Calculated properties

formula, space group, functional, remark, result
cubic Au3Al, Pm-3m, HISS, -, volume of the unit cell (Z = 1) 67.03 Å³
trigonal MnCdSe2, P3m1, DFT (PBE), not the ground state, cell volume V 110.5 Å³; number of atoms in the cell 4